When LaAlTa2O8 (Imm2) is calculated with MS1, the formation energy is -3.02 eV/atom. When Y2CuZn4Ga3 (P-4m2) (-2% biaxial strain in the (100) plane) is calculated with r2SCAN, the energy relative to the unstrained cell is 8.695 meV/atom and the mean in-plane stress, positive in tension is -4.006 GPa.